Crystal, Symmetry, System, Theory, Energy required to separate the solid into free neutral atoms [eV per atom]
Bi2Ge3O9, P63/m, -, DFT-r2SCAN, 4.59
cubic Laves phase YFe2, -, at the r²SCAN equilibrium geometry, RPA, 4.28